Simulation summary

HSE06 + spin-orbit coupling predicts that an InxGa1−xN (x = 0.0625)/AlxGa1−xN (x = 0.4375) heterostructure grown on GaN(0001) has a CBM of Al0.4375Ga0.5625N relative to In0.0625Ga0.9375N of 0.668 eV, a theoretical energy gap of In0.0625Ga0.9375N of 2.962 eV and a theoretical energy gap of Al0.4375Ga0.5625N of 4.003 eV. a dielectric-dependent hybrid + spin-orbit coupling predicts that a SrZrO3/PbZrO3 heterostructure grown on LaInO3(001) (remark: this method failed a lab check: barrier for electrons) has a CBM of PbZrO3 relative to SrZrO3 of -1.083 eV. HSE06 + spin-orbit coupling gives an AlxGa1−xAs (x = 0.5625)/Ge heterostructure grown on Ge(110) (remark: this method failed a lab check: barrier for electrons) a CBM of Ge relative to Al0.5625Ga0.4375As of -0.275 eV. HSE06 + spin-orbit coupling predicts that a ZnxMg1−xS (x = 0.1875)/ZnSe1−xTex (x = 0.1875) heterostructure grown on ZnSe(001) has a CBM of ZnSe0.8125Te0.1875 relative to Zn0.1875Mg0.8125S of -0.353 eV, a VBM of Zn0.1875Mg0.8125S relative to ZnSe0.8125Te0.1875 of -1.806 eV, a theoretical energy gap of Zn0.1875Mg0.8125S of 4.164 eV and a theoretical energy gap of ZnSe0.8125Te0.1875 of 2.005 eV. a dielectric-dependent hybrid + spin-orbit coupling gives PbTiO3/PbHf0.25Ti0.75O3 on PbTiO3(001) (remark: this method failed a lab check: barrier for electrons) a CBM of PbHf0.25Ti0.75O3 relative to PbTiO3 of 0.026 eV. HSE06 + spin-orbit coupling predicts that a GaAs/AlAs1−xSbx (x = 0.25) heterostructure grown on GaAs(001) has a CBM of AlAs0.75Sb0.25 relative to GaAs of 0.014 eV, a VBM of GaAs relative to AlAs0.75Sb0.25 of 0.087 eV, a theoretical energy gap of GaAs of 1.304 eV and a theoretical energy gap of AlAs0.75Sb0.25 of 1.406 eV. HSE06 + spin-orbit coupling predicts that a ZnSe1−xTex (x = 0.125)/AlxGa1−xAs (x = 0.4375) heterostructure grown on Al0.875Ga0.125As(110) (remark: this method failed a lab check: barrier for electrons) has a CBM of Al0.4375Ga0.5625As relative to ZnSe0.875Te0.125 of 0.305 eV. HSE06 + spin-orbit coupling gives In0.75Ga0.25As0.625P0.375/In0.9375Al0.0625As0.0625P0.9375 on InP(001) a CBM of In0.9375Al0.0625As0.0625P0.9375 relative to In0.75Ga0.25As0.625P0.375 of 0.304 eV, a VBM of In0.75Ga0.25As0.625P0.375 relative to In0.9375Al0.0625As0.0625P0.9375 of 0.295 eV, a theoretical energy gap of In0.75Ga0.25As0.625P0.375 of 0.820 eV and a theoretical energy gap of In0.9375Al0.0625As0.0625P0.9375 of 1.42 eV. HSE06 + spin-orbit coupling gives a Cd0.5625Mg0.4375S0.375Se0.625/Hg0.3125Zn0.25Cd0.4375S heterostructure grown on InP(001) a CBM of Hg0.3125Zn0.25Cd0.4375S relative to Cd0.5625Mg0.4375S0.375Se0.625 of -0.621 eV, a VBM of Cd0.5625Mg0.4375S0.375Se0.625 relative to Hg0.3125Zn0.25Cd0.4375S of -0.242 eV, a theoretical energy gap of Cd0.5625Mg0.4375S0.375Se0.625 of 2.41 eV and a theoretical energy gap of Hg0.3125Zn0.25Cd0.4375S of 1.55 eV. HSE06 + spin-orbit coupling gives a GaAs/In0.1875Ga0.8125As0.3125P0.6875 heterostructure grown on GaAs(110) a CBM of In0.1875Ga0.8125As0.3125P0.6875 relative to GaAs of 0.130 eV, a VBM of GaAs relative to In0.1875Ga0.8125As0.3125P0.6875 of 0.256 eV, a theoretical energy gap of GaAs of 1.304 eV and a theoretical energy gap of In0.1875Ga0.8125As0.3125P0.6875 of 1.690 eV. a dielectric-dependent hybrid + spin-orbit coupling predicts that a KNbO3/PbSnO3 heterostructure grown on LaScO3(001) (remark: this method failed a lab check: barrier for electrons) has a CBM of PbSnO3 relative to KNbO3 of 0.587 eV. HSE06 + spin-orbit coupling gives an AlxGa1−xP (x = 0.5)/AlxGa1−xAs (x = 0.9375) heterostructure grown on GaAs0.1875P0.8125(001) a CBM of Al0.9375Ga0.0625As relative to Al0.5Ga0.5P of -0.094 eV, a VBM of Al0.5Ga0.5P relative to Al0.9375Ga0.0625As of -0.398 eV, a theoretical energy gap of Al0.5Ga0.5P of 2.182 eV and a theoretical energy gap of Al0.9375Ga0.0625As of 1.690 eV. HSE06 + spin-orbit coupling gives a ZnSe1−xTex (x = 0.9375)/GaSb heterostructure grown on GaSb(110) (remark: this method failed a lab check: barrier for electrons) a CBM of GaSb relative to ZnSe0.0625Te0.9375 of -0.437 eV. HSE06 + spin-orbit coupling predicts that AlP/GaP0.5625Sb0.4375 on AlAs0.75P0.25(001) has a CBM of GaP0.5625Sb0.4375 relative to AlP of 0.637 eV, a VBM of AlP relative to GaP0.5625Sb0.4375 of -1.332 eV, a theoretical energy gap of AlP of 1.954 eV and a theoretical energy gap of GaP0.5625Sb0.4375 of 1.259 eV. a dielectric-dependent hybrid + spin-orbit coupling predicts that a β-Al0.75In0.5Ga0.75O3/β-Ga2O3 heterostructure grown on β-Ga2O3(001) has a CBM of β-Ga2O3 relative to β-Al0.75In0.5Ga0.75O3 of -0.0611 eV, a theoretical energy gap of β-Al0.75In0.5Ga0.75O3 of 4.99 eV and a theoretical energy gap of β-Ga2O3 of 5.04 eV. HSE06 + spin-orbit coupling predicts that a Hg0.5625Mg0.4375S0.75Te0.25/Zn0.6875Mg0.3125Se0.625Te0.375 heterostructure grown on InP(001) has a CBM of Zn0.6875Mg0.3125Se0.625Te0.375 relative to Hg0.5625Mg0.4375S0.75Te0.25 of 1.061 eV, a VBM of Hg0.5625Mg0.4375S0.75Te0.25 relative to Zn0.6875Mg0.3125Se0.625Te0.375 of -0.140 eV, a theoretical energy gap of Hg0.5625Mg0.4375S0.75Te0.25 of 1.201 eV and a theoretical energy gap of Zn0.6875Mg0.3125Se0.625Te0.375 of 2.122 eV. HSE06 + spin-orbit coupling predicts that In0.0625Ga0.9375As0.4375P0.5625/In0.75Ga0.25P on GaAs(001) has a CBM of In0.75Ga0.25P relative to In0.0625Ga0.9375As0.4375P0.5625 of -0.285 eV, a VBM of In0.0625Ga0.9375As0.4375P0.5625 relative to In0.75Ga0.25P of 0.199 eV, a theoretical energy gap of In0.0625Ga0.9375As0.4375P0.5625 of 1.701 eV and a theoretical energy gap of In0.75Ga0.25P of 1.615 eV. HSE06 + spin-orbit coupling predicts that an AlP/AlxGa1−xP (x = 0.5) heterostructure grown on GaP(001) has a CBM of Al0.5Ga0.5P relative to AlP of 0.312 eV, a VBM of AlP relative to Al0.5Ga0.5P of -0.304 eV, a theoretical energy gap of AlP of 2.204 eV and a theoretical energy gap of Al0.5Ga0.5P of 2.213 eV. HSE06 + spin-orbit coupling predicts that In0.5Ga0.5P/In0.0625Ga0.9375As on GaAs(001) has a CBM of In0.0625Ga0.9375As relative to In0.5Ga0.5P of -0.253 eV, a VBM of In0.5Ga0.5P relative to In0.0625Ga0.9375As of -0.496 eV, a theoretical energy gap of In0.5Ga0.5P of 1.940 eV and a theoretical energy gap of In0.0625Ga0.9375As of 1.191 eV. HSE06 + spin-orbit coupling predicts that an InxAl1−xAs (x = 0.6875)/InP heterostructure grown on InP(001) has a CBM of InP relative to In0.6875Al0.3125As of 0.0386 eV, a VBM of In0.6875Al0.3125As relative to InP of 0.342 eV, a theoretical energy gap of In0.6875Al0.3125As of 1.00 eV and a theoretical energy gap of InP of 1.38 eV. a dielectric-dependent hybrid + spin-orbit coupling gives a CaxPb1−xTiO3 (x = 0.5)/YAlxIn1−xO3 (x = 0.25) heterostructure grown on LSAT(001) (remark: this method failed a lab check: barrier for electrons) a CBM of YAl0.25In0.75O3 relative to Ca0.5Pb0.5TiO3 of 1.94 eV. HSE06 + spin-orbit coupling gives a Si1−xGex (x = 0.96875)/GaAs1−xSbx (x = 0.25) heterostructure grown on In0.125Ga0.875As(110) (remark: this method failed a lab check: barrier for electrons) a CBM of GaAs0.75Sb0.25 relative to Si0.03125Ge0.96875 of 0.113 eV. HSE06 + spin-orbit coupling predicts that an InxGa1−xSb (x = 0.4375)/AlSb heterostructure grown on In0.25Al0.75Sb(001) has a CBM of AlSb relative to In0.4375Ga0.5625Sb of 0.669 eV, a VBM of In0.4375Ga0.5625Sb relative to AlSb of 0.446 eV, a theoretical energy gap of In0.4375Ga0.5625Sb of 0.256 eV and a theoretical energy gap of AlSb of 1.37 eV. a dielectric-dependent hybrid + spin-orbit coupling gives SrZr0.5Sn0.5O3/Sr0.5Pb0.5Hf0.75Ti0.25O3 on KTaO3(001) (remark: this method failed a lab check: barrier for electrons) a CBM of Sr0.5Pb0.5Hf0.75Ti0.25O3 relative to SrZr0.5Sn0.5O3 of -1.568 eV. a dielectric-dependent hybrid + spin-orbit coupling predicts that β-Al0.5Ga1.5O3/β-AlGaO3 on β-AlGaO3(010) has a CBM of β-AlGaO3 relative to β-Al0.5Ga1.5O3 of 0.645 eV, a theoretical energy gap of β-Al0.5Ga1.5O3 of 5.673 eV and a theoretical energy gap of β-AlGaO3 of 6.405 eV. HSE06 + spin-orbit coupling gives an Al0.9375Ga0.0625As0.4375Sb0.5625/InxGa1−xAs (x = 0.9375) heterostructure grown on InAs0.25P0.75(110) a CBM of In0.9375Ga0.0625As relative to Al0.9375Ga0.0625As0.4375Sb0.5625 of -1.037 eV, a VBM of Al0.9375Ga0.0625As0.4375Sb0.5625 relative to In0.9375Ga0.0625As of -0.089 eV, a theoretical energy gap of Al0.9375Ga0.0625As0.4375Sb0.5625 of 1.507 eV and a theoretical energy gap of In0.9375Ga0.0625As of 0.382 eV. HSE06 + spin-orbit coupling predicts that an AlxGa1−xSb (x = 0.4375)/GaAs1−xSbx (x = 0.8125) heterostructure grown on InAs(001) has a CBM of GaAs0.1875Sb0.8125 relative to Al0.4375Ga0.5625Sb of -0.566 eV, a VBM of Al0.4375Ga0.5625Sb relative to GaAs0.1875Sb0.8125 of -0.126 eV, a theoretical energy gap of Al0.4375Ga0.5625Sb of 1.113 eV and a theoretical energy gap of GaAs0.1875Sb0.8125 of 0.422 eV. a dielectric-dependent hybrid + spin-orbit coupling gives BaTi0.5Ge0.5O3/Ba0.5Pb0.5Zr0.5Ge0.5O3 on SrTiO3(001) (remark: this method failed a lab check: barrier for electrons) a CBM of Ba0.5Pb0.5Zr0.5Ge0.5O3 relative to BaTi0.5Ge0.5O3 of 0.354 eV. HSE06 + spin-orbit coupling gives an InxGa1−xAs (x = 0.375)/AlAs heterostructure grown on AlP0.5625Sb0.4375(001) a CBM of AlAs relative to In0.375Ga0.625As of 0.511 eV, a VBM of In0.375Ga0.625As relative to AlAs of 0.550 eV, a theoretical energy gap of In0.375Ga0.625As of 0.765 eV and a theoretical energy gap of AlAs of 1.826 eV. HSE06 + spin-orbit coupling predicts that an In0.375Ga0.625As0.5625Sb0.4375/InAs heterostructure grown on InAs(001) has a CBM of InAs relative to In0.375Ga0.625As0.5625Sb0.4375 of -0.335 eV, a VBM of In0.375Ga0.625As0.5625Sb0.4375 relative to InAs of 0.373 eV, a theoretical energy gap of In0.375Ga0.625As0.5625Sb0.4375 of 0.261 eV and a theoretical energy gap of InAs of 0.300 eV. HSE06 + spin-orbit coupling predicts that an InxAl1−xP (x = 0.125)/InxGa1−xP (x = 0.0625) heterostructure grown on In0.0625Ga0.9375P(001) has a CBM of In0.0625Ga0.9375P relative to In0.125Al0.875P of 0.512 eV, a VBM of In0.125Al0.875P relative to In0.0625Ga0.9375P of -0.444 eV, a theoretical energy gap of In0.125Al0.875P of 2.141 eV and a theoretical energy gap of In0.0625Ga0.9375P of 2.208 eV. HSE06 + spin-orbit coupling predicts that Zn0.4375Cd0.5625Se/Cd0.25Mg0.75S0.3125Se0.6875 on InP(001) has a CBM of Cd0.25Mg0.75S0.3125Se0.6875 relative to Zn0.4375Cd0.5625Se of 0.641 eV, a VBM of Zn0.4375Cd0.5625Se relative to Cd0.25Mg0.75S0.3125Se0.6875 of 0.710 eV, a theoretical energy gap of Zn0.4375Cd0.5625Se of 1.68 eV and a theoretical energy gap of Cd0.25Mg0.75S0.3125Se0.6875 of 3.04 eV.